First-principles data

* LiIn2BiSe2 (I-4m2, #119): r2SCAN meta-GGA unit cell volume 360.8 Å³, number of formula units Z 2, volume per atom 30.07 Å³
* C11H14O5 (P21, #4): r²SCAN+rVV10 unit cell volume (60 atoms) 509.4 Å³